Calculated properties

CaPb4Te5 (I4/m); TM; volume of the conventional unit cell (20 atoms) 670.2 Å³; volume per atom 33.51 Å³
YSc<sub>2</sub>InN (P4/mmm); r²SCAN; unit cell volume (Z = 1) 96.29 Å³; volume per atom 19.26 Å³
In<sub>2</sub>Ga<sub>3</sub>Sc<sub>3</sub>N<sub>8</sub> (Pm); SevenNet-l3i5 (machine-learned potential); unit-cell volume 221.4 Å³; number of atoms in the cell 16; volume per atom 13.84 Å³
Zn<sub>2</sub>MoO<sub>4</sub>(TeO<sub>3</sub>) (P2<sub>1</sub>); r2SCAN+D4; unit-cell volume 305.4 Å³; number of atoms in the cell 22; volume per atom 13.88 Å³